Crystal	Space group	Functional	Result
Cu2GeS2Se	Imm2	r²SCAN	unit cell volume (12 atoms) 232.0 Å³
Y6As2Sb3Bi	C2/m, monoclinic	r²SCAN	volume of the conventional unit cell 681.5 Å³; number of atoms in the cell 24
LiLu2NbO6 (lithium lutetium niobium oxide)	Pmn21, orthorhombic	r²SCAN	volume of the conventional unit cell 255.4 Å³; number of formula units Z 2; volume per atom 12.77 Å³
ScPd2Ge (scandium palladium germanide)	Fm-3m, cubic	r²SCAN	unit cell volume (Z = 4) 255.7 Å³
Fe-Co-Mn compound Fe4Co3Mn	Pmmm, orthorhombic	PET-OMat-S (machine-learned potential)	unit cell volume 88.41 Å³; number of formula units Z 1
LiZnAlS3 (lithium zinc aluminum sulfide)	Cmc21, orthorhombic	r²SCAN+rVV10	conventional cell volume (24 atoms) 467.5 Å³
Sn	Ia-3	GGA-PBE	unit cell volume (16 atoms) 541.1 Å³
PbGa2O5	Cmcm	r²SCANh	cell volume V 394.2 Å³; number of atoms in the cell 32; volume per atom 12.32 Å³
Fe2B2O5 (iron pyroborate)	P-1, triclinic	HSE	volume of the conventional unit cell (18 atoms) 182.3 Å³
LaNi2Ge2 (lanthanum nickel germanide)	I4/mmm, tetragonal	GGA-PBE	unit cell volume (10 atoms) 179.0 Å³
B3 aluminium phosphide	-	GGA-PBE	volume of the unit cell 166.9 Å³; number of atoms in the cell 8
La2Mg3Ge3 (lanthanum magnesium germanide)	Pbam, orthorhombic	r²SCAN	cell volume V 785.6 Å³; number of atoms in the cell 32